Simulation summary

r2SCAN predicts that Ag2HgSnTeS3(100) (P1) has a surface energy of 0.23 J m-2. r²SCAN+rVV10 gives Ca2Bi2O5(01-1) (P-1) a surface energy of 0.55 J m-2. r2SCAN gives the (0001) surface of CsAcTh2Te4 (R-3m) a surface energy of 0.31 J m-2. r2SCAN predicts that the (331) surface of CaYPd6B (F-43m) has a surface energy of 1.58 J m-2. r2SCAN gives the (010) surface of Ti5NbC5 (C2/m) (ending in Ti5NbC5 over Ti5NbC5) a surface energy of 1.74 J m-2. r2SCAN gives the (001) surface of Ba3Lu2O6 (I4/mmm) (ending in O over Ba) a surface energy of 0.70 J m-2. r2SCAN predicts that MgZnSeS(01-18) (R3m) has a surface energy of 0.54 J m-2. r2SCAN predicts that CaAl2O4(102) (P2_1/m) has a surface energy of 1.31 J m-2. r2SCAN gives the (116) surface of D023 TiAl3 (I4/mmm) a surface energy of 1.65 J m-2. vdW-DF-cx gives MoCr(110) (Pm-3m) (12.7 Å film) (remark: doubtful: it includes the strain energy of another functional's geometry) a surface energy of 3.41 J m-2. r²SCAN+rVV10 predicts that the (100) surface of In3Ga2As2Sb3 (I-4m2) (6.6 Å film) has a surface energy of 0.65 J m-2. r2SCAN gives ErIrSi(101) (Pnma) (Er2Si-terminated, with Ir beneath) a surface energy of 1.45 J m-2. r²SCAN+rVV10 predicts that the (110) surface of Mg3Pt5 (Cmmm) has a surface energy of 2.01 J m-2. r2SCAN gives the (103) surface of La2Mn2O3Se2 (I4/mmm) (ending in half a plane of MnO over Se) a surface energy of 0.78 J m-2. r2SCAN gives the (02-21) surface of Tl2MgNiAl10F36 (P3m1) a surface energy of 0.83 J m-2. r2SCAN gives FeB2(110) (Pnma) (no spin) a surface energy of 2.97 J m-2. r2SCAN predicts that Co6NiGe(331) (Fm-3m) has a surface energy of 2.06 J m-2. r2SCAN gives the (221) surface of Cu3GaS4 (P-43m) a surface energy of 0.63 J m-2. r²SCAN+rVV10 gives In2ThSe3(001) (P2_1/m) a surface energy of 0.18 J m-2. r²SCAN+rVV10 gives Hf3SiC2(10-11) (P6_3/mmc) a surface energy of 2.59 J m-2. r²SCAN+U+rVV10 predicts that Ba2V3O9(21-1) (P2_1) (remark: may be polar) has a surface energy of 0.79 J m-2. r2SCAN gives the (110) surface of antiperovskite Yb3SnO (Pm-3m) (ending in half a plane of YbSnO over 2 Yb) a surface energy of 1.24 J m-2. r2SCAN gives CeHf3O8(1-12) (P-1) a surface energy of 1.15 J m-2. r2SCAN predicts that the (100) surface of Y2Be2SiO7 (P-421m) has a surface energy of 1.43 J m-2. PBEsol predicts that half-Heusler MgCuBi(100) (F-43m) has a surface energy of 0.80 J m-2. r2SCAN gives Hf2NbAl(310) (Fm-3m) a surface energy of 2.11 J m-2. r2SCAN gives Sr6Ge5N2(011) (Pmmn) (Sr-terminated, with Ge beneath) a surface energy of 0.90 J m-2. r2SCAN gives Li2BiTe3(01-1) (P-1) a surface energy of 0.14 J m-2. r2SCAN gives Th3AlC3(110) (P4/mmm) a surface energy of 1.06 J m-2. r2SCAN predicts that the (001) surface of LaMnSiN (P4/nmm) (ending in N over La) has a surface energy of 1.04 J m-2. r2SCAN predicts that C14 Laves phase MgZn2(10-10) (terminated by half a layer of Zn, with 2 Zn and Mg2Zn beneath) has a surface energy of 1.07 J m-2. r2SCAN gives Mg3MnNi8(0001) (R3m) a surface energy of 1.85 J m-2.